DFT results

SrBeF4 [P21/c] was studied in diffusion Monte Carlo on cohesion (with LDA's fixed nodes), where its cohesive energy by diffusion Monte Carlo equals 5.43 eV per atom.
Li2CaSiO4 [I-42m] was studied in diffusion Monte Carlo on cohesion (with LDA's fixed nodes), where its cohesive energy by diffusion Monte Carlo equals 5.58 eV per atom.